Computed values

Compound & Symmetry & Theory & Result \\
\hline
anti-Ruddlesden-Popper Sr₄P₂O & - & r2SCAN and r2SCAN+rVV10 & high-frequency relative permittivity 6.33; ionic part of the relative permittivity 25.8; refractive index 2.52; n_max − n_min 0.087; reflectivity below the band gap 0.186; electronic polarizability αe 27.9 Å³ per formula unit \\
Mg₂AlSbO₆ & R3 & DFT-HSE06 & high-frequency relative permittivity 3.31; refractive index 1.82; n_max − n_min 0.002; reflectivity below the band gap 0.084; electronic polarizability αe 10.4 Å³ per formula unit \\
Be₂SnGeAs₄ & I-4 & DFT-r2SCAN & high-frequency relative permittivity 11.4; ionic part of the relative permittivity 1.48; refractive index 3.37; n_max − n_min 0.065; reflectivity below the band gap 0.294; electronic polarizability αe 31.1 Å³ per formula unit \\
SrCuSeF & P4/nmm & DFT-r2SCAN & high-frequency relative permittivity 5.33; ionic part of the relative permittivity 6.98; refractive index 2.31; n_max − n_min 0.385; reflectivity below the band gap 0.156; electronic polarizability αe 10.2 Å³ per formula unit \\